crystal & space group & system & theory & volume [Å^3/atom] \\
\hline
Sc$_{2}$Cu & No. 139 & - & r2SCAN+rVV10 & 19.5 \\
PdAl2 & Fm-3m & - & r2SCAN+rVV10 & 17.0 \\
Al$_{2}$PSb & No. 156 & (0001) plane strained biaxially by -1.5% & r2SCAN+D3(BJ) & 23.8 \\
ZnZrTe & No. 164 & - & r2SCAN+rVV10 & 24.7 \\